andalusite-type Al2GeO5 / r2SCAN shifted to the HSE06 gap / direct absorption edge (α = 1 μm⁻¹) 6.26 eV / calculated absorption edge offset above E_g 0.56 eV / direct absorption edge (α = 10 μm⁻¹) 7.21 eV / direct absorption coefficient at 589 nm 0.00 per μm / maximum theoretical PV efficiency for a 0.5-micrometer-thick absorber (direct absorption only) 0.0 %
alpha-gallium germanium telluride / HSE06+D3 / calculated lowest direct bandgap 0.91 eV / mass per unit volume 5.64 g/cc / energy relative to competing phases -1 meV/atom [experiment: density 5.3 g/cm³ (rhombohedral, directly measured, below X-ray density)]
Hf6C4P (Cmcm) / DFT (r2SCAN) / interstitial electron count per f.u. 0.04
LuZr3 (P-6m2) / HISS+SOC / calculated VBM–CBM gap 0.00 eV
neodymium oxyhydride (P4/nmm), for T = 600 K / DFT (r2SCAN) / cubic anharmonic force as a percentage of the harmonic force at classical thermal displacements 25 / four-phonon scattering as a percentage of all scattering of heat-carrying phonons 7 / tunnelling contribution as a percentage of thermal conductivity 10
monoclinic As2Te3(100) covered by tetragonal Bi2OS2(001) / r2SCAN+rVV10 with HSE06 band edges / E_v(film) - E_v(substrate) -0.535 eV / E_c(film) - E_c(substrate) -0.261 eV
ordered Mg0.8Zn0.2Ag (P4/mmm) / DFT (r2SCAN) / absorptive part of the interband relative permittivity at 0.5 eV 41 / absorptive part of the interband relative permittivity at 0.75 eV 16 / absorptive part of the interband relative permittivity at 1 eV 6.6 / absorptive part of the interband relative permittivity at 1.25 eV 4.3 / absorptive part of the interband relative permittivity at 1.5 eV 5.3 / absorptive part of the interband relative permittivity at 2 eV 18
LaCu9Zn3 (C2/m) / DFT (r2SCAN) / C_abs/V of a small sphere in water (400–700 nm) 20 μm²/μm³ / C_abs/V of a small sphere in water (700–1350 nm) 2.8 μm²/μm³
alpha-alumina (R-3c), substitutional Sn impurity at the Al site / hybrid DFT (HSE06) / metastable E(+1/0) - E_VBM 5.94 eV / metastable E_CBM - E(+1/0) 2.16 eV / metastable E(0/−1) - E_VBM 5.70 eV / metastable E_CBM - E(0/−1) 2.40 eV
Al(TeO3)F (P2_1/c), hole carriers / r2SCAN + spin-orbit coupling / peak relaxation-time-normalized power factor at room temperature 11 ×10¹⁰ W/(m K² s) / peak relaxation-time-normalized power factor at 600 K 25 ×10¹⁰ W/(m K² s) / peak relaxation-time-normalized power factor at 900 K 33 ×10¹⁰ W/(m K² s)
BaCu2Sb2 (P4/nmm) / DFT (r2SCAN) / resistivity ρ at 300 K 18.0 uOhm cm
NiMn2SnO6 (P1) / r2SCAN+U / C44 63.1 GPa / C55 95.1 GPa / C66 63.5 GPa / C14 21.9 GPa / C15 -0.6 GPa / C16 1.3 GPa